{"formula": "rhombohedral calcium cyanamide (CaCN2)", "sg": "#166", "case": "biaxial ε∥ = +0.75%, (0001) plane", "xc": "PBEsol", "bulk modulus B0 [GPa]": 72}